Compound & Symmetry & Functional & Remark & Average Fermi velocity [10⁵ m/s] \\
\hline
Au$_2$InSn & R3m & GGA-PBEsol & doubtful & 10.46 \\